Fe5Co4Ge (R-3m) was studied in r²SCAN, where its magnetic moment equals 20.05 μB/formula unit.
Ag12Cd6Sn4TaMoTe12Se12 (C2) was studied in r2SCAN+rVV10 (remark: the magnetic order is undecided), where its magnetic moment equals 1.05 μB per formula unit.
IrMgF6 (R-3, #148) was studied in HSE06, where its total spin moment equals 1.00 μB per formula unit.
ZnBe8Se9O37 (P1, #1) was studied in HSE06, where its total spin moment equals 0.00 μB per formula unit.
Within r²SCAN, V6RuOs (Pm-3) is found to have a net moment per formula unit of 0.00 μB.
Within PBEsol, InNi2U2 (P4/mbm, #127) (remark: other calculations of this phase find no net moment) is found to have a magnetic moment of 2.23 μB/formula unit.
La3Mn2Ga9 (Immm) was studied in r²SCAN, where its total magnetization equals 0.00 μB per formula unit.
BiMnS2Br (C2/m, #12) was studied in LDA (remark: not the ground state), where its magnetic moment equals 5.0 μB/formula unit.
La2O2(CO3) (Cmcm) was studied in r2SCAN+D4, where its magnetic moment equals 0.00 μB per formula unit.
ScAgBa2O4 (P4/mmm, #123) was studied in r²SCAN, where its net moment per formula unit equals 0.00 μB.
MnFeAl2 (P4/mmm) was studied in PBE (remark: other calculations of this phase find no net moment), where its net moment per formula unit equals 2.60 μB.
AgCo3 (P-6m2, #187) was studied in r²SCAN (remark: another spin order may be lower), where its total magnetic moment equals 5.34 μB/formula unit.
Bi4O5Se (P2/c, #13) was studied in r2SCAN+D4, where its net moment equals 0.00 μB/formula unit.
BaMnS2O8 (R-3) was studied in WC, where its magnetic moment equals 5.00 μB/formula unit.
Cs2NiPdC4N4Br2 (I4/mmm) was studied in PBEsol (remark: another spin order may be lower), where its magnetic moment per formula unit equals 2.00 μB.
Al7InAu8Na2 (P1, #1) was studied in r²SCAN, where its net magnetisation per formula unit equals 0.00 μ_B.
RbGeF3 (P21/m, #11) was studied in r²SCAN, where its magnetic moment per formula unit equals 0.00 μB.
Within r²SCAN, VMnCsF6 (P-31m, #162) (remark: another spin order may be lower) is found to have a total spin moment of 7.00 μB/formula unit.
CrTl2FCl3 (Immm, #71) was studied in HSE06 (remark: another spin order may be lower), where its total magnetic moment per formula unit equals 4.00 μB.
Within PBEsol+SOC, TmPdSb (F-43m) (remark: other calculations of this phase find no net moment) is found to have a total spin moment of 1.37 μB/formula unit.
CaNa4TeI4 (I4/mmm, #139) was studied in r²SCAN, where its magnetic moment equals 0.00 μB per formula unit.
Within PBEsol, FeNi5 (Pmmm) (remark: another spin order may be lower) is found to have a total magnetization of 5.71 μB per formula unit.
Within r2SCAN+rVV10, ZrMgTe2IBr (P3m1, #156) is found to have a magnetic moment of 0.00 μB/formula unit.
Within r²SCAN, Ni2Pd2Fe3 (P-1, #2) (remark: another spin order may be lower) is found to have a magnetic moment of 11.07 μB/formula unit.